Computed values

- hexagonal AlTa2 in P6_3/mmc: PET-MAD-S 1.6 (machine-learned potential) lowest zone-center optical phonon frequency (negative if imaginary) 70.08 cm⁻¹
- tetragonal HfSr2O3F2 in P4/nmm: r2SCAN electron effective mass m* 0.53 mₑ
- rhombohedral UTh3Sr3N8 in R-3m: r2SCAN magnitude of the Th quadrupole coupling constant 3946 MHz, highest NQR transition frequency for Th 1137 MHz, Vzz at the U nucleus 52.6 ×10²¹ V/m², quadrupole asymmetry parameter for uranium 0.00
- CdZn3CrON4 in P1: HSE06 theoretical E_gap 2.14 eV